DFT (LDA) run on Ti3Mo (Immm) finished: lowest zone-center optical phonon frequency (negative if imaginary) = 87.52 cm-1